LiFeCoGe (F-43m), double counting: fixed, kelvin: 600 / PBEsol+DMFT at 600 K with a fixed double counting / magnetic ions' share of the states at the poorer edge of the gap by DMFT, taken as 0 if there is no gap or a wide band sets it 0.0 %
L12 MnPt3 (Pm-3m), double counting: fixed, kelvin: 600 / PBEsol+DMFT at 600 K with a fixed double counting / magnetic ions' share of the states at the poorer edge of the gap by DMFT, taken as 0 if there is no gap or a wide band sets it 0.0 %